Computed values

## monoclinic HfO2, nearest-neighbor Ca_Hf–Zr_Hf pair
hybrid DFT (HSE06) results
remark: the host may rearrange around Ca_Hf–Zr_Hf(0); the host may rearrange around Ca_Hf(0)
binding energy (positive if they attract) (Fermi level at the host's own trapped hole's level): 0.03 eV
binding energy (positive if they attract) (between neutral defects): 0.03 eV